| Compound | Space group | Functional | Result |
|---|---|---|---|
| vacancy-ordered double perovskite Rb2TeBr6 | Fm-3m | revPBE | cell volume V 1553 Å³; number of atoms in the cell 36 |
| hexagonal AgHf$_{6}$Sb$_{2}$ | P-62m, hexagonal | r2SCAN meta-GGA | conventional cell volume (Z = 1) 192.9 Å³ |